orthorhombic Ba2SiP3 (No. 64) was studied in r2SCAN+rVV10, where its energy above the hull (EAH) equals 92 meV per atom, its cohesive energy of the solid equals 4.26 eV per atom, its DOS(E_F) equals 0.38 per eV per atom, its band-structure Sommerfeld coefficient γ_band equals 5.34 mJ/(mol K²) and its mass density equals 4.00 g/cm^3. Within r2SCAN meta-GGA, tetragonal Ir2Hf2Y (No. 139) is found to have an energy above the hull (EAH) of 38 meV per atom, a cohesive energy of the solid of 7.11 eV per atom, a DOS(E_F) of 0.74 per eV per atom, a band-structure Sommerfeld coefficient γ_band of 8.75 mJ/(mol K²), a mass density of 12.73 g/cm^3 and a SOC-corrected formation energy of -0.903 eV per atom. Within r2SCAN meta-GGA, La2MnPt3Sb4 (P-4m2) is found to have an energy above the hull (EAH) of 119 meV per atom, a cohesive energy of the solid of 4.73 eV per atom, a DOS(E_F) of 0.32 per eV per atom, a band-structure Sommerfeld coefficient γ_band of 7.5 mJ/(mol K²), a mass density of 10.07 g/cm^3 and a SOC-corrected formation energy of -0.878 eV per atom. monoclinic Cu5O12P2 (No. 14) was studied in r2SCAN meta-GGA, where its energy above the hull (EAH) equals 111 meV per atom, its cohesive energy of the solid equals 4.37 eV per atom, its DOS(E_F) equals 0.13 per eV per atom, its band-structure Sommerfeld coefficient γ_band equals 5.9 mJ/(mol K²) and its mass density equals 4.68 g/cm^3. monoclinic Au3AgBa4 (No. 6) was studied in r2SCAN meta-GGA, where its energy above the hull (EAH) equals 0.0 meV per atom, its cohesive energy of the solid equals 3.32 eV per atom, its DOS(E_F) equals 0.64 per eV per atom, its band-structure Sommerfeld coefficient γ_band equals 12.08 mJ/(mol K²), its mass density equals 7.60 g/cm^3 and its SOC-corrected formation energy equals -0.655 eV per atom. tetragonal Ag5SF4 (No. 87) was studied in r2SCAN meta-GGA, where its energy above the hull (EAH) equals 4 meV per atom, its cohesive energy of the solid equals 3.06 eV per atom, its DOS(E_F) equals 0.48 per eV per atom, its band-structure Sommerfeld coefficient γ_band equals 11.2 mJ/(mol K²) and its mass density equals 7.08 g/cm^3. Within r2SCAN meta-GGA, orthorhombic Mo3Nb3Ta2 (No. 71) is found to have an energy above the hull (EAH) of 27 meV per atom, a cohesive energy of the solid of 6.62 eV per atom, a DOS(E_F) of 0.74 per eV per atom, a band-structure Sommerfeld coefficient γ_band of 14.00 mJ/(mol K²), a mass density of 11.33 g/cm^3 and a SOC-corrected formation energy of -0.114 eV per atom. Within r2SCAN meta-GGA, tetragonal BiAu2Tb5 (No. 140) (remark: 4f levels left out) is found to have an energy above the hull (EAH) of 12 meV per atom, a DOS(E_F) of 0.80 per eV per atom, a band-structure Sommerfeld coefficient γ_band of 15.04 mJ/(mol K²), a mass density of 10.7 g/cm^3 and a SOC-corrected formation energy of -0.812 eV per atom.